Simulation summary

| Compound | Space group | Theory | Result |
|---|---|---|---|
| B$_5$O$_{10}$Rb$_3$Zn | P2$_1$/c, #14 | HSE06 hybrid DFT | computed E$_g$ (direct) 6.08 eV; computed E$_g$ (with SOC) 6.04 eV |
| CH2O2F2·HF | P21 | HSE06 hybrid DFT | computed E$_g$ (direct) 9.39 eV |
| Pu3Cl7F | Cm | HSE06 hybrid DFT | computed E$_g$ (direct) 0.19 eV |
| RbFeCr2O8 | Pnma | HSE06 hybrid DFT | computed E$_g$ (direct) 3.39 eV |